First-principles data

## PbIF (P4/nmm)
HSE06 hybrid DFT results
total magnetic moment: 0.00 μB per formula unit

## tetragonal ScKH$_{2}$O (P4/mmm, no. 123)
r2SCAN meta-GGA results
total magnetic moment: 0.00 μB per formula unit

## La3Ag3Al2 (P21/m)
r2SCAN meta-GGA results
remark: the magnetic order is undecided
magnetic moment per formula unit: 0.33 μB

## C6H18Cl4MnN2 (P21/c)
r2SCAN+rVV10 results
total magnetic moment per formula unit: 0.00 μB

## orthorhombic HfSc$_{4}$N$_{5}$ (Immm, no. 71)
DFT-LDA results
net magnetisation per formula unit: 0.00 μ_B

## orthorhombic NiScSi$_{3}$ (Cmmm, no. 65)
r2SCAN meta-GGA results
net moment: 0.00 μB/formula unit

## tetragonal NiPt$_{2}$Fe$_{2}$ (I4mm, no. 107)
DFT (PBE) results
remark: another spin order may be lower
net magnetic moment: 6.79 μB per formula unit

## monoclinic MoCeBO$_{6}$ (P2$_{1}$/c, no. 14)
r2SCAN+U results
net magnetisation per formula unit: 1.00 μ_B

## monoclinic NiCs$_{4}$O$_{4}$ (C2/m, no. 12)
DFT (PBEsol) results
remark: another spin order may be lower
total magnetic moment: 2.00 μB per formula unit

## Ti5CuGa3 (P63/mcm)
DFT (PBEsol) results
net magnetic moment: 0.00 μB per formula unit

## tetragonal Mn$_{2}$BaGe$_{2}$ (I4/mmm, no. 139)
DFT (PBEsol) results
remark: other calculations of this phase find no net moment
net magnetic moment: 4.24 μB per formula unit

## monoclinic NiBa$_{2}$ (C2/m, no. 12)
r2SCAN+rVV10 results
total spin moment per formula unit: 0.00 μB